First-principles data

L12 TiPt3, P = 8 GPa
functional: PBEsol+DMFT
Sommerfeld coefficient: 2.984 mJ/(mol K²)

rhombohedral VB3 [No. 166]
functional: PET-OMAD-S (machine-learned potential)
lowest optical phonon frequency at Γ (imaginary shown as negative): 327.5 cm⁻¹
mean coefficient of linear thermal expansion at room temperature: 2.161 ×10⁻⁶ K⁻¹
heat-capacity-weighted average of the mode Grüneisen parameters at room temperature: 0.499
molar heat capacity at constant pressure and 300 K: 57.64 J/(mol K)
standard entropy at 298.15 K: 37.220 J/(mol K)

NbOI3 [C2]
functional: r2SCAN+rVV10
heat capacity at constant volume (50 K): 55.0 J/(mol K)
heat capacity at constant volume (100 K): 84.5 J/(mol K)
heat capacity at constant volume (200 K): 106.5 J/(mol K)
heat capacity at constant volume (298 K): 114.5 J/(mol K)
heat capacity at constant volume (600 K): 121.5 J/(mol K)
heat capacity at constant volume (1000 K): 123.5 J/(mol K)

tetragonal Ba2AlTaO6 [No. 123]
functional: PBEsol
lowest optical phonon frequency at Γ (imaginary shown as negative): 106.0 cm⁻¹
mean coefficient of linear thermal expansion at room temperature: 8.821 ×10⁻⁶ K⁻¹
heat-capacity-weighted average of the mode Grüneisen parameters at room temperature: 1.721
molar heat capacity at constant pressure and 300 K: 203.8 J/(mol K)
standard entropy at 298.15 K: 215.6 J/(mol K)

Ca2RhAl3 [P63/mmc]
functional: r²SCAN
E_hull: 1 meV per atom
energy of cohesion: 4.01 eV/atom
electronic density of states at the Fermi level N(E_F): 0.49 per eV per atom
γ_band: 6.90 mJ/(mol K²)
mass density: 3.71 g cm⁻³

tetragonal ScPt4In3 [No. 139]
functional: r²SCAN
E_hull: 101 meV per atom
energy of cohesion: 4.99 eV/atom
electronic density of states at the Fermi level N(E_F): 0.28 per eV per atom
γ_band: 5.20 mJ/(mol K²)
mass density: 13.78 g cm⁻³
formation energy E_f calculated with spin–orbit coupling (SOC): -0.706 eV/atom

cubic ZnO [No. 216]
functional: PET-OMAD-S (machine-learned potential)
mean coefficient of linear thermal expansion at room temperature: 3.366 ×10⁻⁶ K⁻¹
heat-capacity-weighted average of the mode Grüneisen parameters at room temperature: 0.509
molar heat capacity at constant pressure and 300 K: 40.44 J/(mol K)
standard entropy at 298.15 K: 45.76 J/(mol K)
observed: ZnO (P63mc): Grüneisen parameter = 0.81, standard entropy = 43.64 J/(mol K) (single crystal, 298.15 K, calorimetry); ZnO (hexagonal, P63mc): linear thermal expansion coefficient = 6.84 10⁻⁶/K; ZnO (zincite, P63mc): heat capacity = 40.25 J/(mol K) (298 K)

NbCo3Si2 [P4/mmm]
functional: PBEsol+DMFT
Sommerfeld coefficient: 16.944 mJ/(mol K²)

rhombohedral Eu2Pd3Si [No. 166]
functional: r²SCAN
E_hull: 17 meV per atom
energy of cohesion: 4.35 eV/atom
electronic density of states at the Fermi level N(E_F): 0.61 per eV per atom
γ_band: 8.64 mJ/(mol K²)
mass density: 9.49 g cm⁻³

tetragonal Mn4Co3Ni [No. 139]
functional: r²SCAN
E_hull: 48 meV per atom
energy of cohesion: 4.15 eV/atom
electronic density of states at the Fermi level N(E_F): 0.78 per eV per atom
γ_band: 14.72 mJ/(mol K²)
mass density: 8.07 g cm⁻³

CrB-type CaSi
functional: r²SCAN
E_hull: 0.0 meV per atom
energy of cohesion: 3.98 eV/atom
electronic density of states at the Fermi level N(E_F): 0.37 per eV per atom
γ_band: 1.74 mJ/(mol K²)
mass density: 2.39 g cm⁻³
observed: density = 2.39 g/cm³

cubic ScCdNi4 [No. 216]
functional: PBEsol+DMFT
Sommerfeld coefficient: 13.962 mJ/(mol K²)